{"formula": "2H delafossite AgAlO2", "xc": "PBEsol, with HSE06's band energies", "weighted electron mobility, the mobility times the density-of-states mass to the power 3/2 [cm²/(V s)]": 62, "electron mobility along c, where the crystal is tetragonal, trigonal or hexagonal [cm²/(V s)]": 220}